Calculated properties

At the SCAN level, Cu2CoSnS4 in I-42m (remark: not the ground state) shows a magnetic moment of 2.88 μB/formula unit.
At the DFT-PBEsol level, CuPbF6 in P-1, No. 2 shows a net moment per formula unit of 1.00 μB.
According to DFT-r2SCAN, YTi2Ga4 in I4/mmm, No. 139 has a net magnetic moment of 0.00 μB per formula unit.
According to DFT-r2SCAN, Sc3Zr3MnTe2 in P-62m, No. 189 has a magnetic moment of 3.10 μB per formula unit.
At the r2SCAN+D4 level, NbSeBr in R3m, No. 160 shows a total magnetic moment per formula unit of 0.50 Bohr magnetons.
At the DFT-PBEsol level, Cs2KCrBrCl5 in I4mm (remark: another spin order may be lower) shows a magnetic moment of 3.0 μB/formula unit.
At the DFT-r2SCAN level, hexagonal HfRuP shows a net magnetic moment of 0.00 μB per formula unit.
At the DFT-r2SCAN level, Na2Ba6Ru2V2O17 in P63/mmc shows a magnetic moment of 0.00 μB per formula unit.
According to DFT-r2SCAN, C15 YNi2 has a total magnetic moment per formula unit of 0.00 Bohr magnetons.
According to optB86b-vdW, In2TeSeCl2 in Cm, No. 8 has a total magnetic moment per formula unit of 0.00 Bohr magnetons.
At the DFT-HSE06 level, Mn5S4Se in Cm (remark: not the ground state) shows a net magnetic moment of 25.0 μB per formula unit.
At the r2SCAN+rVV10 level, In3SbTe2 in P3m1 shows a magnetic moment per formula unit of 0.00 μB.
According to DFT-r2SCAN, AgCuCo2F6 in P21/m has a magnetic moment of 0.00 μB/formula unit.
At the AM05 level, CrCl2 in Pnnm, No. 58 (remark: in its own antiferromagnetic order) shows a magnetic moment per formula unit of 0.00 μB.
At the SCAN level, Fe2PtPd4Ni5 in Pm, No. 6 (remark: another spin order may be lower) shows a total magnetic moment of 11.86 μB per formula unit.
According to DFT-r2SCAN, Pd3FePt4 in P4/mmm, No. 123 (remark: another spin order may be lower) has a net magnetic moment of 5.50 μB per formula unit.
At the PBE+U level, TlCdVF7 in Cmcm (remark: another spin order may be lower) shows a total magnetic moment per formula unit of 1.0 μB.
According to r2SCAN+rVV10, HfSiF8 in P-4, No. 81 has a total magnetic moment of 0.00 μB per formula unit.
At the r2SCANh level, Ca3Ag8NiV16O48 in P4, No. 75 (remark: the magnetic order is undecided) shows a net magnetic moment of 2.00 μB/formula unit.
According to r2SCAN+rVV10, C18H26Mo4N6O14 in P-1, No. 2 has a total spin moment of 0.00 μB per formula unit.
At the DFT-r2SCAN level, HgV2O6 in Pbcn, No. 60 shows a total spin moment per formula unit of 0.00 μB.
At the r2SCAN+U level, NiMnUO6 in P312, No. 149 shows a magnetic moment of 0.00 μB per formula unit.
At the HLE17 level, MoReS4 in P-6m2 (remark: another spin order may be lower) shows a total magnetic moment per formula unit of 0.87 μB.
According to DFT-r2SCAN, ThCoBC in P4/nmm has a total magnetic moment per formula unit of 0.00 μB.
At the DFT-r2SCAN level, K2CuF4 in I4/mmm, No. 139 (remark: not the ground state) shows a total magnetic moment per formula unit of 0.00 Bohr magnetons.
At the DFT-r2SCAN level, Ni5Be4P in P4/m, No. 83 shows a total spin moment of 0.00 μB/formula unit.
According to DFT-HSE06, Ag4BeF4 in F-43m, No. 216 has a total magnetic moment per formula unit of 0.00 μB.
According to PBEsol+SOC, Ta2MnOs in P4/mmm, No. 123 has a magnetic moment per formula unit of 0.23 μB.
At the DFT-r2SCAN level, Sr3YbRhO6 in R-3c shows a net moment of 0.00 μB/formula unit.
According to DFT-HSE06, Ba3Sr2Cl10 in R-3m, No. 166 has a magnetic moment per formula unit of 0.00 μB.
According to BEEF-vdW, Lu2NiGe6 in C2/m, No. 12 has a magnetic moment of 0.00 μB/formula unit.
According to DFT-r2SCAN, Ta3C in C2/m has a total magnetic moment per formula unit of 0.00 μB.